Al3MgLa2 (space group R-3m) by r2SCAN meta-GGA → absorption of a small sphere in water (400 to 700 nm) 14 μm²/μm³, absorption of a small sphere in water (700 to 1350 nm) 4.0 μm²/μm³
Cu3MgCa3 (space group Cmcm) by r2SCAN meta-GGA → absorption of a small sphere in water (400 to 700 nm) 42 μm²/μm³, absorption of a small sphere in water (700 to 1350 nm) 3.6 μm²/μm³
AuRh2Mg6 (space group P-3m1) by r2SCAN meta-GGA → absorption of a small sphere in water (400 to 700 nm) 19 μm²/μm³, absorption of a small sphere in water (700 to 1350 nm) 6.2 μm²/μm³
MgZn4Ga5 (space group C2/m) by r2SCAN meta-GGA → absorption of a small sphere in water (400 to 700 nm) 6.7 μm²/μm³, absorption of a small sphere in water (700 to 1350 nm) 2.5 μm²/μm³
Au3PtHf2 (space group P4mm) by r2SCAN meta-GGA → absorption of a small sphere in water (400 to 700 nm) 8.8 μm²/μm³, absorption of a small sphere in water (700 to 1350 nm) 5.4 μm²/μm³
Zn3PdSc3Ge2 (space group P-62m) by r2SCAN meta-GGA → absorption of a small sphere in water (400 to 700 nm) 12 μm²/μm³, absorption of a small sphere in water (700 to 1350 nm) 5.5 μm²/μm³
Rh4MgSe8 (space group F-43m) by r2SCAN meta-GGA → absorption of a small sphere in water (400 to 700 nm) 13 μm²/μm³, absorption of a small sphere in water (700 to 1350 nm) 4.4 μm²/μm³
Cu4AuSi (space group Imma) by r2SCAN meta-GGA → absorption of a small sphere in water (400 to 700 nm) 20 μm²/μm³, absorption of a small sphere in water (700 to 1350 nm) 2.3 μm²/μm³